Computed values

Formula & Symmetry & Method & Remark & Result \\
\hline
Ti$_{4}$Co$_{3}$Cu & No. 47 & PBEsol+SOC & doubtful: the result may owe much to the strain of another method's geometry & total magnetic moment 1.41 μB per formula unit \\
Ni$_{8}$CuAg$_{5}$ & No. 38 & DFT-PBEsol & another spin order may be lower & magnetic moment 4.28 μB per formula unit \\
KSc$_{3}$S$_{5}$ & No. 62 & DFT-r2SCAN & - & magnetic moment 0.00 μB per formula unit \\
SrCaSiO4 & Pnma & DFT-r2SCAN & - & net magnetic moment 0.00 μB/formula unit \\
MnSi$_{2}$B$_{2}$O$_{8}$ & No. 147 & r2SCAN+U & the magnetic order is undecided & net moment 0.00 μB/formula unit \\
orthorhombic ZnGeN$_{2}$ & No. 33 & HSE06+D3 & - & total magnetic moment per formula unit 0.00 μB \\
KSr4(BO3)3 & Ama2 & DFT-r2SCAN & - & magnetic moment 0.00 μB per formula unit \\
NiMnTe & P4/nmm & DFT-r2SCAN & - & total spin moment per formula unit 0.00 μB \\
TaMoC$_{2}$ & No. 123 & DFT-r2SCAN & - & net magnetic moment 0.00 μB per formula unit \\
Ca$_{7}$MgGe$_{16}$O$_{40}$ & No. 8 & r2SCANh & - & net magnetic moment 0.00 μB per formula unit \\
La$_{2}$FeSiO$_{6}$ & No. 123 & SCAN & another spin order may be lower & net moment 3.22 μB/formula unit \\
Mn$_{6}$PtNi$_{5}$ & No. 10 & DFT-PBEsol & another spin order may be lower & total spin moment per formula unit 26.33 μB \\
ScV(PO$_{4}$)$_{2}$ & No. 12 & r2SCAN+U & - & magnetic moment 0.00 μB per formula unit \\
Au3Sn2Sb & P63/mmc & r2SCAN+rVV10 & - & net moment m per formula unit 0.00 μ_B \\
FeBr$_{2}$ & No. 164 & revTPSS & in its own antiferromagnetic order & net magnetic moment 0.00 μB per formula unit \\
Y$_{3}$In$_{2}$Te$_{6}$ & No. 166 & vdW-DF-cx & - & magnetic moment per formula unit 0.00 μB \\
TaCu$_{3}$ & No. 225 & DFT-r2SCAN & - & total magnetic moment 0.00 μB per formula unit \\
Mn2HfV2O6 & Pnma & r2SCAN+U & - & net magnetic moment 0.00 μB per formula unit \\
Ag$_{2}$FeSnS$_{4}$ & No. 42 & DFT-PBEsol & - & magnetic moment per formula unit 0.00 μB \\
Sc$_{3}$Ni$_{2}$ & No. 148 & DFT-r2SCAN & - & magnetic moment 0.00 μB per formula unit \\
CaThN$_{2}$ & No. 166 & r2SCANh & - & net moment 0.00 μB/formula unit \\
VMoSSeTe$_{2}$ & No. 156 & DFT (LDA) & another spin order may be lower & total magnetic moment per formula unit 0.63 μB \\
TaFePb$_{2}$Si$_{2}$ & No. 12 & DFT-PBEsol & another spin order may be lower & net magnetic moment 2.15 μB/formula unit \\
MgB$_{12}$C$_{2}$ & No. 74 & r2SCAN+rVV10 & - & total spin moment 0.00 μB/formula unit \\